{"compound": "RbGeIO₆", "space_group": "No. 149", "method": "DFT (r2SCAN)", "pressure coefficient of the band gap dE_g/dP [meV/GPa]": 64.3, "computed bandgap volume deformation potential αV [eV]": -3.21, "computed derivative of the smallest direct gap with respect to ln V [eV]": -3.20, "bulk modulus [GPa]": 49.9}
{"compound": "ordered Cd₀.₂Zn₀.₈Se", "space_group": "No. 119", "method": "DFT (r2SCAN)", "maximum thickness-shear-mode (TSM) coupling coefficient k² [%]": 0.2, "highest e31,f under substrate clamping [C m⁻²]": 0.07, "energy harvesting figure of merit in the optimum orientation [GPa]": 0.1}
{"compound": "NaBiTi2O6", "space_group": "R3", "system": "+2.4% biaxial strain in the (0001) plane, other dimensions held", "method": "DFT (LDA)", "directional harmonic mean hole mass ⟨1/mh*⟩⁻¹ [m₀]": 6.154}
{"compound": "ZrCoGe₃", "space_group": "No. 65", "method": "DFT (r2SCAN)", "modulus of the cobalt nuclear quadrupole coupling e²Qq/h [MHz]": 24.7, "highest-frequency Co NQR line [MHz]": 5.16}
{"compound": "FeNiAl₂", "space_group": "No. 123", "method": "DFT (r2SCAN)", "wavenumber of the lowest-lying optical phonon at the Brillouin zone centre (negative if imaginary) [1/cm]": 203.5}
{"compound": "beta-silicon carbide", "system": "(N_C + Va_C) complex", "method": "hybrid DFT (HSE06)", "ε(0/−) − Ev [eV]": 2.16, "Ec − ε(0/−) [eV]": 0.07}
{"compound": "CaNi2P4", "space_group": "Fddd", "system": "(010) surface, 4.6 Å film", "method": "HISS", "work function [eV]": 4.19}
{"compound": "TiTaCrMn", "space_group": "F-43m", "method": "DFT (r2SCAN)", "bulk modulus [GPa]": 175}
{"compound": "Rh₂ZnGa", "space_group": "No. 225", "method": "DFT (r2SCAN)", "interband part of Im ε(ω) at a photon energy of 0.5 eV": 12, "interband part of Im ε(ω) at a photon energy of 0.75 eV": 12, "interband part of Im ε(ω) at a photon energy of 1 eV": 14, "interband part of Im ε(ω) at a photon energy of 1.25 eV": 14, "interband part of Im ε(ω) at a photon energy of 1.5 eV": 15, "interband part of Im ε(ω) at a photon energy of 2 eV": 16}
{"compound": "Zr₂TiS₅Se", "space_group": "No. 8", "method": "DFT (r2SCAN)", "remark": "doubtful", "electron effective mass [m₀]": 0.73}
{"compound": "skutterudite Rh₂Ge₃Se₃", "system": "P_Se, Wyck. 18f, x/a = 0.02, y/b = 0.19, z/c = 0.33", "method": "r2SCAN with HSE06 band edges", "ε(0/−) − Ev [eV]": 0.01, "Ec − ε(0/−) [eV]": 0.96}
{"compound": "Ba₅Ru₂O₉(O₂)", "space_group": "No. 15", "method": "DFT (r2SCAN)", "O a-axis RMS displacement at 298 K [Å]": 0.121, "RMS atomic displacement (O, b axis, 298 K) [Å]": 0.148, "root-mean-square displacement of oxygen along the c axis at 298 K [Å]": 0.097}
{"compound": "TiHfSb", "space_group": "No. 139", "method": "DFT (PBEsol)", "wavenumber of the lowest-lying optical phonon at the Brillouin zone centre (negative if imaginary) [1/cm]": 83.51}
{"compound": "ordered Cd₀.₂Mg₀.₈Se₀.₈Te₀.₂", "space_group": "No. 44", "method": "DFT (r2SCAN)", "wavenumber of the lowest-lying optical phonon at the Brillouin zone centre (negative if imaginary) [1/cm]": 37.22}
{"compound": "CaMg₂Co₉", "space_group": "No. 166", "method": "DFT (r2SCAN)", "magnetic moment [Bohr magnetons per atom]": 1.24}
{"compound": "Mg2NiP", "space_group": "Amm2", "method": "DFT (r2SCAN)", "D(EF) [per eV per atom]": 0.40}
{"compound": "zinc thiogallate", "space_group": "No. 111", "system": "S_Ga", "method": "r2SCAN with HSE06 band edges", "emission FWHM at room temperature for electron capture in charge state 0 [eV]": 0.41}
{"compound": "PbGa2O4", "space_group": "Ama2", "method": "DFT (r2SCAN)", "energy offset between the first and second valence bands [eV]": 0.24}
{"compound": "Ti4VRu3", "space_group": "Pmmm", "method": "DFT (r2SCAN)", "Bader volume averaged over Ti sites [Å3]": 9.9, "Bader volume averaged over V sites [Å3]": 15.1, "Bader volume averaged over Ru sites [Å3]": 21.1}
{"compound": "Y₃RhGa₅", "space_group": "No. 189", "method": "DFT (r2SCAN)", "Bader volume averaged over Y sites [Å3]": 15.9, "Bader volume averaged over Rh sites [Å3]": 22.5, "Bader volume averaged over Ga sites [Å3]": 21.3}
{"compound": "Ge₂Sb₂S₅", "space_group": "No. 164", "system": "holes", "method": "HSE06 + SOC", "Seebeck coefficient S at T = 900 K and doping concentration 1e+18 cm⁻³ [μV/K]": -63, "Seebeck coefficient S at T = 900 K and doping concentration 1e+19 cm⁻³ [μV/K]": -59, "Seebeck coefficient S at T = 900 K and doping concentration 1e+21 cm⁻³ [μV/K]": 54}
{"compound": "MgPt₆Sn", "space_group": "No. 123", "method": "DFT (r2SCAN)", "bulk modulus [GPa]": 215}
{"compound": "LaMoN₃", "space_group": "No. 11", "method": "DFT (PBEsol)", "remark": "doubtful", "directional harmonic mean hole mass ⟨1/mh*⟩⁻¹ [m₀]": 1.350}
{"compound": "CuNiP₂O₇", "space_group": "No. 5", "method": "r2SCAN+U", "phonon contribution to the Helmholtz free energy (T = 50 K) [meV per atom]": 90, "phonon contribution to the Helmholtz free energy (T = 100 K) [meV per atom]": 89, "phonon contribution to the Helmholtz free energy (T = 200 K) [meV per atom]": 80, "phonon contribution to the Helmholtz free energy (T = 298 K) [meV per atom]": 66, "phonon contribution to the Helmholtz free energy (T = 1000 K) [meV per atom]": -162}
{"compound": "NiRh₃Ir₃", "space_group": "No. 176", "method": "DFT (r2SCAN)", "Bader volume averaged over Ni sites [Å3]": 9.7, "Bader volume averaged over Rh sites [Å3]": 13.4, "Bader volume averaged over Ir sites [Å3]": 15.1}
{"compound": "C₈H₆ClNO₂", "space_group": "No. 19", "method": "r2SCAN+rVV10 shifted to the HSE06 gap", "long-wavelength index of refraction": 1.82, "electronic contribution to the dielectric constant": 3.31, "index of refraction n for 589 nm light": 1.87, "birefringence Δn at long wavelengths": 0.159, "birefringence (λ = 589 nm)": 0.169, "constringence": 20}
{"compound": "PtRh5Te8", "space_group": "F-43m", "method": "DFT (r2SCAN)", "reflectivity (450 nm) [%]": 45, "reflectivity (550 nm) [%]": 50, "reflectivity (633 nm) [%]": 52, "reflectivity (650 nm) [%]": 51}
{"compound": "CsPbAsO₄", "space_group": "No. 11", "system": "Hᵢ", "method": "r2SCAN with HSE06 band edges", "remark": "further charges may be stable", "ε(+/−) − Ev [eV]": 3.22, "Ec − ε(+/−) [eV]": 1.51}
{"compound": "CaAg₂Au₂", "space_group": "No. 139", "method": "DFT (r2SCAN)", "real part of the dielectric constant at a wavelength of 633 nm": -4.0, "imaginary part of the dielectric constant at a wavelength of 633 nm": 14}
{"compound": "Mg₂InN", "space_group": "No. 194", "system": "(10-11)-oriented surface, terminated by Mg over N", "method": "DFT (r2SCAN)", "work function [eV]": 3.10}
{"compound": "Ca₅FeO₆", "space_group": "No. 12", "method": "r2SCAN+U", "average vibrational frequency of the calcium atoms [1/cm]": 246, "average vibrational frequency of the iron atoms [1/cm]": 156, "average vibrational frequency of the oxygen atoms [1/cm]": 353}
{"compound": "hP6-tungsten diboride", "method": "DFT (r2SCAN)", "D(EF) [per eV per atom]": 0.11}